DFT results

Within r2SCAN+U, the (110) surface of Ca2Ni3O8 (space group C2/m) (ending in O over O and Ca) is found to have a filled surface-state level above E_v of 0.13 eV, an onset of empty surface states below the bulk CB edge of 0.29 eV and a tensile surface stress τ averaged over in-plane directions of 1.4 N/m.
A (101) slab of danburite (CaSi₂B₂O₈) (2 O termination above Ca) was studied in r2SCAN meta-GGA, where its filled surface-state level above E_v equals 0.93 eV, its onset of empty surface states below the bulk CB edge equals 0.45 eV and its tensile surface stress τ averaged over in-plane directions equals -0.6 N/m.
Within r2SCAN meta-GGA, the (001) surface of Cs2Al2O(PO4)2 (space group P-1) (ending in O over Cs) is found to have a filled surface-state level above E_v of 0.39 eV and a tensile surface stress τ averaged over in-plane directions of 0.5 N/m.
A (001) slab of distrontium divanadate (Sr₂V₂O₇) (space group P1̄) (O termination above O and SrO) was studied in r2SCAN meta-GGA, where its filled surface-state level above E_v equals 0.33 eV and its tensile surface stress τ averaged over in-plane directions equals 0.5 N/m.